Simulation summary

orthorhombic YIrGe (Pnma, no. 62)
functional: r²SCAN
Fermi velocity v<sub>F</sub>: 4.02 10⁵ m/s

cubic Ta<sub>3</sub>Sn (Pm-3n, no. 223)
functional: r²SCAN
Fermi velocity v<sub>F</sub>: 2.84 10⁵ m/s

D88 pentatitanium trisilicide
functional: r²SCAN
Fermi velocity v<sub>F</sub>: 2.88 10⁵ m/s

tetragonal LaRuSi (P4/nmm, no. 129)
functional: r²SCAN
Fermi velocity v<sub>F</sub>: 3.75 10⁵ m/s

monoclinic Y<sub>3</sub>Pa<sub>2</sub>Ir<sub>2</sub> (C2, no. 5)
functional: r²SCAN
Fermi velocity v<sub>F</sub>: 1.19 10⁵ m/s

hexagonal NbV<sub>2</sub> (P6<sub>3</sub>/mmc, no. 194)
functional: r²SCAN
Fermi velocity v<sub>F</sub>: 1.98 10⁵ m/s

tetragonal Nb<sub>5</sub>Sb<sub>4</sub> (I4/m, no. 87)
functional: r²SCAN
Fermi velocity v<sub>F</sub>: 3.49 10⁵ m/s

orthorhombic YNiSi<sub>3</sub> (Cmmm, no. 65)
functional: r²SCAN
Fermi velocity v<sub>F</sub>: 6.78 10⁵ m/s